DFT results

formula	symmetry	functional	result
hexagonal NbZrN2	P-6m2, hexagonal	PET-OMat-S (machine-learned potential)	conventional cell volume 46.78 Å³; number of formula units Z 1
Li5Cu12Al12	I-43m	r2SCAN	cell volume V (58 atoms) 783.0 Å³
triclinic InSe3	P1, triclinic	r²SCAN+rVV10	conventional cell volume (8 atoms) 229.8 Å³
trigonal Rb2MnTeO6	P-3m1, trigonal	r²SCAN+U	unit cell volume 168.8 Å³; number of atoms in the cell 10; volume per atom 16.88 Å³
ferroelectric lithium metatantalate	-	SevenNet-0 (machine-learned potential)	cell volume (hexagonal axes, 30 atoms) 326.5 Å³
InGaPAs	R3m	LDA	conventional cell volume (hexagonal axes) 281.5 Å³; number of formula units Z 3
trigonal Ba3Pt2ScO9	P-3m1, trigonal	r2SCAN	unit-cell volume 202.2 Å³; number of atoms in the cell 15; volume per atom 13.48 Å³
HgSn2As2	R-3m	r²SCAN+rVV10	unit cell volume (hexagonal axes) 369.9 Å³; number of formula units Z 3; volume per atom 24.66 Å³
tetragonal europium diselenide	I4/mcm, tetragonal	AM05	unit cell volume 294.7 Å³; number of formula units Z 4; volume per atom 24.56 Å³
cubic caesium hexafluorosilicate	Fm-3m, cubic	LDA	cell volume V 640.6 Å³; number of atoms in the cell 36; volume per atom 17.79 Å³
Ge2Te3	P1	PBEsol	unit cell volume 274.9 Å³; number of formula units Z 2; volume per atom 27.49 Å³
rhombohedral Ba3Er4O9	R32, rhombohedral	PBE	conventional cell volume (hexagonal axes) 811.7 Å³; number of atoms in the cell 48
cubic PtZnBi	F-43m, cubic	r2SCAN	conventional cell volume 256.7 Å³; number of atoms in the cell 12
triclinic Sr2FeN2	P-1, triclinic	r2SCAN	unit cell volume (25 atoms) 462.5 Å³; volume per atom 18.50 Å³
BiAl3Te3	R-3m	r²SCAN+rVV10	unit cell volume (hexagonal axes, 42 atoms) 1355 Å³; volume per atom 32.26 Å³
tetragonal BaAg2O2	I41/amd, tetragonal	PBEsol	conventional cell volume (Z = 4) 363.5 Å³